| Compound | Symmetry | Theory | Remark | Result |
|---|---|---|---|---|
| Y3InO6 | Ia-3 | r²SCAN | - | unit cell volume 1160 Å³; number of formula units Z 8 |
| Ag4AlSnSb2 | P-4m2 | r²SCAN | - | unit cell volume 174.3 Å³; number of atoms in the cell 8 |
| Ta2VS6 | P-31m | r2SCAN+D3(BJ) | doubtful | unit cell volume (9 atoms) 174.5 Å³ |
| Ti2SbS6 | C2/m | r2SCAN+rVV10 | - | unit cell volume 381.8 Å³; number of formula units Z 2; volume per atom 21.21 Å³ |